Si4Ge3C in P3m1; PBE; volume of the unit cell: 151.2 Å³; number of formula units Z: 1
In2Ga4AsP3Bi2 in C2; r²SCAN; volume of the unit cell: 624.0 Å³; number of formula units Z: 2
Nb2WCo4Pt in Pmmm; PET-OMat-S (machine-learned potential); volume of the unit cell: 109.0 Å³; number of atoms in the cell: 8
Sc3InAl2N6 in C2/m; PET-OMat-S (machine-learned potential); volume of the unit cell (24 atoms): 259.0 Å³; volume per atom: 10.79 Å³